Task: estimate the r2SCAN result for Tl2Cu2TiSe4 (thallium copper titanium selenide) in P4_2/mcm, #132.
Answer: volume of the conventional unit cell 443.3 Å³, number of formula units Z 2 and volume per atom 24.63 Å³

Q: What does PBE give for NpNi2Si2 (neptunium nickel silicide) in I4/mmm, #139?
A: The volume of the conventional unit cell is 149.6 Å³, the number of atoms in the cell is 10 and the volume per atom is 14.96 Å³.

Task: estimate the r2SCAN result for Ho3Sb5O12 in I-43m.
Answer: volume of the conventional unit cell 1238 Å³ and number of atoms in the cell 80

Q: What does PBE give for Ta2VCAs in Cmcm, #63?
A: The volume of the conventional unit cell is 280.6 Å³ and the number of formula units Z is 4.

Task: estimate the LDA result for TaCu2Ga intermetallic in Fm-3m, #225.
Answer: volume of the conventional unit cell (16 atoms) 213.1 Å³ and volume per atom 13.32 Å³

Task: estimate the r2SCAN result for Si in P2_1/m, #11.
Answer: volume of the conventional unit cell (10 atoms) 207.5 Å³

Q: What does PBEsol give for FePt2 intermetallic in P6_3/mmc, #194?
A: The volume of the conventional unit cell is 85.45 Å³ and the number of formula units Z is 2.

Task: estimate the PBEsol result for Ti2MoZn intermetallic in Fm-3m, #225.
Answer: volume of the conventional unit cell (Z = 4) 241.8 Å³

Q: What does vdW-DF3-opt2 give for SnSe (tin selenide) in P2_13, #198?
A: The volume of the conventional unit cell (32 atoms) is 923.2 Å³.

Task: estimate the r2SCAN result for BaSrLuBiO6 in Pc, #7.
Answer: volume of the conventional unit cell 300.6 Å³ and number of formula units Z 2

Q: What does optB88-vdW give for TaPtSi (tantalum platinum silicide) in P6_3mc, #186?
A: The volume of the conventional unit cell (Z = 2) is 94.51 Å³ and the volume per atom is 15.75 Å³.

Task: estimate the LDA result for NbO2 (niobium oxide) in Fm-3m, #225.
Answer: volume of the conventional unit cell (12 atoms) 116.9 Å³

Task: estimate the r2SCAN result for L12 PtAu3.
Answer: volume of the conventional unit cell 67.66 Å³, number of atoms in the cell 4 and volume per atom 16.91 Å³

Task: estimate the r2SCAN result for Y3Rh4Ga2 in C2/m.
Answer: volume of the conventional unit cell 348.8 Å³ and number of atoms in the cell 18

Q: What does LDA give for In2Ga2PAs2Sb in Pmm2?
A: The volume of the conventional unit cell is 202.9 Å³ and the number of formula units Z is 1.

Task: estimate the PET-OMAD-S (machine-learned potential) result for TiZrSi4 (titanium zirconium silicide) in F222, #22.
Answer: volume of the conventional unit cell 362.0 Å³ and number of formula units Z 4